According to r2SCAN meta-GGA, Mg2SiO4 (magnesium orthosilicate) (Cmc21, orthorhombic) has a formation energy of -2.9 eV per atom. When Mg2SiO4 (Pnma) is measured, the formation enthalpy is -2174 kJ/mol, or -3.2189 eV/atom (298 K).